Calculated properties

Sc2Ni3Ga (P63/mmc) by DFT-PBEsol → incompressibility 144 GPa
orthorhombic perovskite HfSrO3 (Pnma) by Boltzmann equation in r²SCAN → proportion of κL due to wave-like phonon tunnelling at 600 K (Boltzmann equation, r2SCAN) 28.00 %, max-to-min anisotropy ratio of the phonon thermal conductivity at 600 K from r²SCAN BTE calculations 1.02, κ_lat along the lowest-conductivity axis (T = 600 K, BTE, r²SCAN) 2.45 W/m-K, ⟨Γ/ω⟩ (phonon BTE, r2SCAN, 600 K) 6.20 %, orientationally averaged κ_lat at 600 K from r2SCAN 2.48 W/m-K